According to a search for surface states (r²SCAN+rVV10), monoclinic SnZnAg2TeS3 (Cm) (remark: may differ on a face or cut of like energy; a learned potential puts a cut that couldn't be used 0.09 J/m² lower; a narrow gap among heavy atoms, without spin-orbit coupling) has a theoretical part of the gap that surface states fill of 0.33 eV.